Calculated properties

formula  symmetry  method  unit cell volume (13 atoms) [Å³]
Ba2YCu3O7  Pmmm  r²SCAN, at 300 K with vibrations  174.7